First-principles data

Calculations on tetragonal intermetallic BaRuGa3 (I4mm) with PBEsol+DMFT yield a Sommerfeld coefficient of 7.705 mJ/(mol K²). Calculations on SrCaSn (Pnma) with r2SCAN yield a Cv (T = 50 K) of 36.3 J/(mol K), a Cv (T = 100 K) of 59.4 J/(mol K), a Cv (T = 200 K) of 70.2 J/(mol K), a Cv (T = 298 K) of 72.6 J/(mol K), a Cv (T = 600 K) of 74.4 J/(mol K) and a Cv (T = 1000 K) of 74.7 J/(mol K).